We ran r2SCAN meta-GGA on Cu5Ge in R32 and found that its worst-axis ρ_0λ is 11.5 ×10⁻¹⁶ Ω m².
We ran r2SCAN meta-GGA on CoSn in P6_3/mmc and found that its worst-axis ρ_0λ is 30.9 ×10⁻¹⁶ Ω m².
When La4NiIr in C2/m is calculated with r2SCAN meta-GGA, the worst-axis ρ_0λ is 27.1 ×10⁻¹⁶ Ω m² and the degree of transport spin polarisation is 1 %.
When HfTiAu in P4/nmm is calculated with r2SCAN meta-GGA, the worst-axis ρ_0λ is 24.5 ×10⁻¹⁶ Ω m².
We ran r2SCAN+rVV10 on YSb4Te7 in P-3m1 and found that its worst-axis ρ_0λ is 97.9 ×10⁻¹⁶ Ω m².
When SrZnIn4 in Cmcm is calculated with r2SCAN meta-GGA, the worst-axis ρ_0λ is 20.6 ×10⁻¹⁶ Ω m².
We ran r2SCAN meta-GGA on Au2InAl2 in P63/mmc and found that its worst-axis ρ_0λ is 14.3 ×10⁻¹⁶ Ω m².
We ran r2SCAN meta-GGA on Li4Rh2TlIn in P-4m2 and found that its worst-axis ρ_0λ is 11.8 ×10⁻¹⁶ Ω m².